Calculated properties

CsTmZnTe$_3$ in Cmcm, No. 63; DFT (PBE); cell volume 888.2 Å³; number of atoms in the cell 24